Simulation summary

Ti6CoIn2 [P-62m] by r2SCAN → first-neighbor distance r(Ti–Co) 2.41 Å, first-neighbor distance r(Ti–In) 2.87 Å
KScSe4 [P4/nbm] by r2SCAN+rVV10 → smallest selenium–selenium separation d<sub>min</sub> 2.40 Å, first-neighbor distance r(Sc–Se) 2.84 Å, first-neighbor distance r(K–Se) 3.36 Å
GaZnCa [P6<sub>3</sub>/mmc] by r2SCAN → first-neighbor distance r(Zn–Ga) 2.57 Å, first-neighbor distance r(Ca–Zn) 3.17 Å
RbTlAgF3 [P21/m] by r2SCAN → first-neighbor distance r(Tl–F) 2.28 Å, first-neighbor distance r(Ag–F) 2.30 Å, first-neighbor distance r(Rb–F) 2.72 Å